DFT results

Formula	Symmetry	Case	Method	Remark	Result
Sr₃Mg₂Au₄Ga₂	P3̄m1, No. 164	-	r²SCAN	-	imaginary part of the interband dielectric function at 0.5 eV 47; imaginary part of the interband dielectric function at 0.75 eV 32; imaginary part of the interband dielectric function at 1 eV 26; imaginary part of the interband dielectric function at 1.25 eV 22; imaginary part of the interband dielectric function at 1.5 eV 21; imaginary part of the interband dielectric function at 2 eV 15
FrMo(SO4)2	P-3	-	HSE06	-	maximum magnitude of the atomic-sphere moment μ(Mo) 1.79 μB
Ca₂Pd₈As	Amm2, No. 38	-	r²SCAN	-	C11 191 GPa; C12 73.6 GPa; C13 97.5 GPa; C22 153 GPa; C23 99.0 GPa; C33 171 GPa
AgCdAlTe₃	Cm, No. 8	Te vacancy, Wyck. 2a, frac. coords. 0.5 0 0.26	r2SCAN+rVV10 with HSE06 band edges	-	zero-phonon transition energy for hole capture by the q = -1 defect 0.76 eV; relaxation energy for hole capture in charge state -1 0.15 eV; average phonon energy ⟨ħω⟩ for hole trapping at a defect of charge -1 22 meV; classical barrier for nonradiative hole capture in charge state -1 0.64 eV; emission peak energy for radiative hole capture in charge state -1 0.61 eV; photoluminescence linewidth at 300 K for recombination of a valence-band hole with the defect in charge state -1 0.21 eV
Na₃CuSe₂	R3̄c, No. 167	-	r2SCAN+rVV10	-	mean Bader atomic volume of sodium 10.3 Å³; mean Bader atomic volume of copper 25.5 Å³; mean Bader atomic volume of selenium 45.1 Å³
Ca3YAu4	Im-3m	-	r²SCAN	-	orbital-resolved DOS at EF for Ca 3d (eV⁻¹ per Ca atom) 0.51; orbital-resolved DOS at EF for Y 4d (eV⁻¹ per Y atom) 1.15; orbital-resolved DOS at EF for Au 5d (eV⁻¹ per Au atom) 0.065
junction between Al₀.₂₅Ga₀.₇₅As₀.₇₅P₀.₂₅ and ZnS₀.₅₆₂₅Se₀.₁₈₇₅Te₀.₂₅, (110) orientation, at the in-plane lattice constant of GaAs	-	-	HSE06 with spin–orbit coupling	this method failed a lab check: barrier for electrons	conduction-band offset (second layer minus the first layer) -0.148 eV
C₁₀H₂₂Br₂N₄O₂	P1̄, No. 2	-	r2SCAN+rVV10	-	energy spacing of the two uppermost valence bands 0.01 eV
tristrontium diarsenide	Pnma, No. 62	-	r2SCAN+rVV10 and r2SCAN	-	average energy of the polar longitudinal-optic modes 21 meV
MgFe2	P63/mmc	-	r2SCAN with spin–orbit coupling	-	spin magnetisation 1.33 T
ZnRhF₅	C2/c, No. 15	H interstitial	r2SCAN with HSE06 band edges	-	zero-phonon transition energy for hole capture by the q = 0 defect 2.01 eV; relaxation energy for hole capture in charge state 0 0.77 eV; average phonon energy ⟨ħω⟩ for hole trapping at a defect of charge 0 53 meV; S (Huang–Rhys, lower bound) for h⁺ capture at q = 0 14.5; classical barrier for nonradiative hole capture in charge state 0 0.49 eV; emission peak energy for radiative hole capture in charge state 0 1.24 eV
BaAgAuGeS4	C2	-	r2SCAN+rVV10	-	E_f -0.89 eV/atom